Calculated properties

Q: What does PET-OMAD-S (machine-learned potential) give for CsRbPtCl₃Br₃ (R3m)?
A: The volume of the unit cell (hexagonal axes, Z = 3) is 826.5 Å³ and the volume per atom is 30.61 Å³.

Q: What does bond-order (force field) give for Zn₅CdTe₆ (P31m)?
A: The volume of the unit cell is 340.9 Å³ and the number of atoms in the cell is 12.

Q: What does PBE+D3(BJ) give for Ga2Se2Te (R-3m)?
A: The volume of the unit cell (hexagonal axes) is 346.8 Å³ and the number of formula units Z is 3.

Task: estimate the DFT-r2SCAN result for K₃Ta₂W₂O₁₂ (P4/mmm).
Answer: volume of the unit cell (Z = 1) 242.2 Å³

Q: What does DFT-PBEsol give for Nb₂Cr₃Co (R-3m)?
A: The volume of the unit cell (hexagonal axes, Z = 3) is 236.6 Å³.

Q: What does DFT-r2SCAN give for ScAgAs₂ (P4/nmm)?
A: The volume of the unit cell (Z = 2) is 149.8 Å³.

Q: What does PET-MAD-S 1.6 (machine-learned potential) give for Sn₂ZnSSe₂ (Cmc2₁)?
A: The volume of the unit cell (Z = 4) is 678.7 Å³.

Task: estimate the SevenNet-l3i5 (machine-learned potential) result for Au₂BC₂ (I4/mmm).
Answer: volume of the unit cell (10 atoms) 141.2 Å³ and volume per atom 14.12 Å³

Q: What does GFN1-xTB (tight binding) give for GaAlAs2 (P3m1)?
A: The volume of the unit cell (4 atoms) is 91.18 Å³.

Task: estimate the DFT-r2SCAN result for Fe₂GaC (C2/m) (remark: not the ground state).
Answer: volume of the unit cell 84.43 Å³ and number of atoms in the cell 8

Q: What does DFT-r2SCAN give for In₃Ga₂As₄Sb (Cm)?
A: The volume of the unit cell is 549.7 Å³, the number of atoms in the cell is 20 and the volume per atom is 27.49 Å³.

Task: estimate the r2SCAN+rVV10 result for rock-salt KBr (Fm-3m).
Answer: volume of the unit cell 279.8 Å³ and number of atoms in the cell 8

Q: What does r2SCAN+D3(BJ) give for Nb₂WVS₈ (Pmm2)?
A: The volume of the unit cell is 224.3 Å³ and the number of atoms in the cell is 12.

Task: estimate the DFT-PBEsol result for V₄InC₂Sb (P-6m2).
Answer: volume of the unit cell 105.0 Å³ and number of atoms in the cell 8

Task: estimate the PET-OMAD-S (machine-learned potential) result for Ga₂PSb (Pmn2₁).
Answer: volume of the unit cell 191.2 Å³ and number of atoms in the cell 8

Task: estimate the DFT (LDA) result for Rb₂TeCl₄I₂ (I4/m).
Answer: volume of the unit cell 548.6 Å³ and number of atoms in the cell 18